Calculated properties

crystal	symmetry	method	result
orthorhombic lanthanum iron oxide	Pnma	r2SCAN+U	elastic constant C<sub>11</sub> 251 GPa; elastic constant C<sub>12</sub> 113 GPa; elastic constant C<sub>13</sub> 125 GPa; elastic constant C<sub>22</sub> 280 GPa; elastic constant C<sub>23</sub> 138 GPa; elastic constant C<sub>33</sub> 308 GPa
orthorhombic C3H7CoNO7	P2_12_12_1, #19	r2SCAN+U+rVV10	elastic constant C<sub>44</sub> 22.0 GPa; elastic constant C<sub>55</sub> 11.3 GPa; elastic constant C<sub>66</sub> 30.3 GPa
Ca<sub>2</sub>YZn<sub>2</sub>	P4/mbm	r²SCAN	elastic constant C<sub>11</sub> 59.5 GPa; elastic constant C<sub>12</sub> 32.7 GPa; elastic constant C<sub>13</sub> 24.3 GPa; elastic constant C<sub>33</sub> 60.1 GPa; elastic constant C<sub>44</sub> 29.9 GPa; elastic constant C<sub>66</sub> 17.3 GPa
Sc<sub>3</sub>Ru<sub>2</sub>Sn	P4/mmm	r²SCAN	elastic constant C<sub>11</sub> 212 GPa; elastic constant C<sub>12</sub> 79.5 GPa; elastic constant C<sub>13</sub> 89.0 GPa; elastic constant C<sub>33</sub> 151 GPa; elastic constant C<sub>44</sub> 59.3 GPa; elastic constant C<sub>66</sub> 59.3 GPa
ZnIn<sub>2</sub>CrO<sub>6</sub>	P1	r2SCAN+U	elastic constant C<sub>45</sub> 1.8 GPa; elastic constant C<sub>46</sub> -1.1 GPa; elastic constant C<sub>56</sub> 18.6 GPa
Sc<sub>2</sub>PtSb	Amm2	r²SCAN	elastic constant C<sub>11</sub> 167 GPa; elastic constant C<sub>12</sub> 82.8 GPa; elastic constant C<sub>13</sub> 88.2 GPa; elastic constant C<sub>22</sub> 142 GPa; elastic constant C<sub>23</sub> 53.9 GPa; elastic constant C<sub>33</sub> 167 GPa
LaGaTe<sub>2</sub>	P2<sub>1</sub>/m	r2SCAN+rVV10	elastic constant C<sub>11</sub> 112 GPa; elastic constant C<sub>12</sub> 24.7 GPa; elastic constant C<sub>13</sub> 30.4 GPa; elastic constant C<sub>22</sub> 74.9 GPa; elastic constant C<sub>23</sub> 37.7 GPa; elastic constant C<sub>33</sub> 86.9 GPa
Sc<sub>6</sub>Sb<sub>5</sub>Te	C2/m	r2SCAN+rVV10	elastic constant C<sub>44</sub> 58.8 GPa; elastic constant C<sub>55</sub> 58.8 GPa; elastic constant C<sub>66</sub> 44.9 GPa; elastic constant C<sub>15</sub> -19.7 GPa; elastic constant C<sub>25</sub> 19.5 GPa; elastic constant C<sub>35</sub> -0.3 GPa
Ca<sub>2</sub>TiVO<sub>6</sub>	C2/m	r2SCAN+U	elastic constant C<sub>11</sub> 343 GPa; elastic constant C<sub>12</sub> 100 GPa; elastic constant C<sub>13</sub> 152 GPa; elastic constant C<sub>22</sub> 327 GPa; elastic constant C<sub>23</sub> 113 GPa; elastic constant C<sub>33</sub> 318 GPa
pyromorphite (lead chloride phosphate)	-	r²SCAN	elastic constant C<sub>11</sub> 91.0 GPa; elastic constant C<sub>12</sub> 28.7 GPa; elastic constant C<sub>13</sub> 43.8 GPa; elastic constant C<sub>33</sub> 111 GPa; elastic constant C<sub>44</sub> 28.1 GPa
V<sub>4</sub>ZnGaC<sub>2</sub>	P-6m2	r²SCAN	elastic constant C<sub>11</sub> 354 GPa; elastic constant C<sub>12</sub> 80.4 GPa; elastic constant C<sub>13</sub> 110 GPa; elastic constant C<sub>33</sub> 306 GPa; elastic constant C<sub>44</sub> 122 GPa
Na3Cd2IrO6	C2/m	r²SCAN	elastic constant C<sub>44</sub> 36.3 GPa; elastic constant C<sub>55</sub> 39.7 GPa; elastic constant C<sub>66</sub> 56.3 GPa; elastic constant C<sub>15</sub> 4.2 GPa; elastic constant C<sub>25</sub> -0.1 GPa; elastic constant C<sub>35</sub> -1.6 GPa
LaRuPd<sub>2</sub>Al<sub>4</sub>	R-3m	r²SCAN	elastic constant C<sub>11</sub> 224 GPa; elastic constant C<sub>12</sub> 81.2 GPa; elastic constant C<sub>13</sub> 55.7 GPa; elastic constant C<sub>33</sub> 139 GPa; elastic constant C<sub>44</sub> 61.4 GPa; elastic constant C<sub>14</sub> -21.9 GPa
MnGa<sub>2</sub>Se<sub>3</sub>S	P1	r²SCAN	elastic constant C<sub>45</sub> -0.2 GPa; elastic constant C<sub>46</sub> 0.1 GPa; elastic constant C<sub>56</sub> 0.7 GPa
C8H32N4O16P4	P-1	r2SCAN+rVV10	elastic constant C<sub>45</sub> 0.1 GPa; elastic constant C<sub>46</sub> -0.8 GPa; elastic constant C<sub>56</sub> -2.8 GPa
SrAu<sub>3</sub>Si	I4mm	r²SCAN	elastic constant C<sub>11</sub> 137 GPa; elastic constant C<sub>12</sub> 47.9 GPa; elastic constant C<sub>13</sub> 83.2 GPa; elastic constant C<sub>33</sub> 118 GPa; elastic constant C<sub>44</sub> 18.5 GPa; elastic constant C<sub>66</sub> 13.6 GPa
HfTi<sub>2</sub>NiPd<sub>3</sub>As<sub>4</sub>	Pm	r²SCAN	elastic constant C<sub>46</sub> -0.9 GPa
RhBi<sub>4</sub>	Ia-3d	r2SCAN+rVV10	elastic constant C<sub>11</sub> 56.6 GPa; elastic constant C<sub>12</sub> 41.3 GPa; elastic constant C<sub>44</sub> 24.0 GPa
Yb(H<sub>2</sub>SO<sub>4</sub>)<sub>2</sub>(HSO<sub>4</sub>)<sub>2</sub>	P-1	r2SCAN+rVV10	elastic constant C<sub>44</sub> 10.4 GPa; elastic constant C<sub>55</sub> 13.2 GPa; elastic constant C<sub>66</sub> 18.4 GPa; elastic constant C<sub>14</sub> -0.1 GPa; elastic constant C<sub>15</sub> 2.8 GPa; elastic constant C<sub>16</sub> 4.3 GPa
Rh<sub>6</sub>Ir<sub>2</sub>Pt	C2/m	r²SCAN	elastic constant C<sub>46</sub> -0.6 GPa
YScAg<sub>2</sub>Ge<sub>2</sub>	P3m1	r²SCAN	elastic constant C<sub>11</sub> 171 GPa; elastic constant C<sub>12</sub> 88.9 GPa; elastic constant C<sub>13</sub> 49.3 GPa; elastic constant C<sub>33</sub> 133 GPa; elastic constant C<sub>44</sub> 55.5 GPa; elastic constant C<sub>14</sub> 4.1 GPa
Mo<sub>2</sub>RhPt	Pmm2	r²SCAN	elastic constant C<sub>11</sub> 559 GPa; elastic constant C<sub>12</sub> 159 GPa; elastic constant C<sub>13</sub> 161 GPa; elastic constant C<sub>22</sub> 574 GPa; elastic constant C<sub>23</sub> 184 GPa; elastic constant C<sub>33</sub> 508 GPa
Ag<sub>3</sub>Sc(AsO<sub>4</sub>)<sub>2</sub>	C2/m	r²SCAN	elastic constant C<sub>11</sub> 157 GPa; elastic constant C<sub>12</sub> 67.3 GPa; elastic constant C<sub>13</sub> 96.6 GPa; elastic constant C<sub>22</sub> 159 GPa; elastic constant C<sub>23</sub> 64.4 GPa; elastic constant C<sub>33</sub> 131 GPa
NaLi<sub>2</sub>BO<sub>3</sub>	P2<sub>1</sub>/c	r²SCAN	elastic constant C<sub>44</sub> 48.8 GPa; elastic constant C<sub>55</sub> 35.0 GPa; elastic constant C<sub>66</sub> 46.1 GPa; elastic constant C<sub>15</sub> -10.2 GPa; elastic constant C<sub>25</sub> -2.5 GPa; elastic constant C<sub>35</sub> -6.1 GPa
hexavanadium tridecaoxide	Fmmm	r2SCAN+U	elastic constant C<sub>11</sub> 359 GPa; elastic constant C<sub>12</sub> 161 GPa; elastic constant C<sub>13</sub> 127 GPa; elastic constant C<sub>22</sub> 339 GPa; elastic constant C<sub>23</sub> 103 GPa; elastic constant C<sub>33</sub> 217 GPa
Sc<sub>2</sub>MgRh<sub>4</sub>Ga	P4/mmm	r²SCAN	elastic constant C<sub>11</sub> 259 GPa; elastic constant C<sub>12</sub> 110 GPa; elastic constant C<sub>13</sub> 108 GPa; elastic constant C<sub>33</sub> 258 GPa; elastic constant C<sub>44</sub> 74.0 GPa; elastic constant C<sub>66</sub> 75.5 GPa
cerium orthoniobate	C2/c	r2SCAN+U	elastic constant C<sub>46</sub> 5.3 GPa
BaPd<sub>8</sub>P<sub>4</sub>	I4/m	r²SCAN	elastic constant C<sub>11</sub> 174 GPa; elastic constant C<sub>12</sub> 131 GPa; elastic constant C<sub>13</sub> 108 GPa; elastic constant C<sub>33</sub> 165 GPa; elastic constant C<sub>44</sub> 41.1 GPa; elastic constant C<sub>66</sub> 30.7 GPa
Zr<sub>2</sub>CoRh	P2<sub>1</sub>/m	r²SCAN	elastic constant C<sub>46</sub> 3.6 GPa
Ca<sub>2</sub>Zn<sub>12</sub>Al<sub>5</sub>	R-3m	r²SCAN	elastic constant C<sub>11</sub> 140 GPa; elastic constant C<sub>12</sub> 40.2 GPa; elastic constant C<sub>13</sub> 47.0 GPa; elastic constant C<sub>33</sub> 148 GPa; elastic constant C<sub>44</sub> 40.9 GPa; elastic constant C<sub>14</sub> -0.1 GPa
NiIr<sub>2</sub>	C2/m	r²SCAN	elastic constant C<sub>44</sub> 140 GPa; elastic constant C<sub>55</sub> 116 GPa; elastic constant C<sub>66</sub> 115 GPa; elastic constant C<sub>15</sub> -45.1 GPa; elastic constant C<sub>25</sub> -14.1 GPa; elastic constant C<sub>35</sub> 9.5 GPa
Y<sub>6</sub>SiSe<sub>3</sub>S<sub>2</sub>	C2/m	r²SCAN	elastic constant C<sub>46</sub> 23.7 GPa